DFT results

| Compound | Space group | Functional | Result |
|---|---|---|---|
| Hf3ZrS8 | C2/m | SevenNet-l3i5+D3(BJ) (machine-learned potential) | cell volume 522.1 Å³; number of formula units Z 2; volume per atom 21.76 Å³ |
| orthorhombic Zr₃Pt₂PdAlIn₂ | Amm2, #38 | MS-B86bl | volume of the unit cell 339.2 Å³; number of formula units Z 2; volume per atom 18.84 Å³ |
| orthorhombic HfPtZn₂ | Cmcm, #63 | DFT (r2SCAN) | unit cell volume 259.0 Å³; number of formula units Z 4 |
| rhombohedral Fe₄Ni₃ | R3m, #160 | PET-OMat-S (machine-learned potential) | unit cell volume (hexagonal axes, Z = 3) 235.5 Å³; volume per atom 11.21 Å³ |
| monoclinic Co₄Pd₃Pt | Cm, #8 | EAM (force field) | unit cell volume (16 atoms) 206.7 Å³ |
| SrCaZn | P4/nmm | hybrid DFT (HSE06) | cell volume V 217.8 Å³; number of atoms in the cell 6 |
| monoclinic In₂B₃ | P2₁/c, #14 | DFT (r2SCAN) | conventional cell volume (Z = 16) 1251 Å³ |
| MgZrNi4 | F-43m | DFT (PBEsol) | volume of the conventional unit cell (Z = 4) 311.0 Å³ |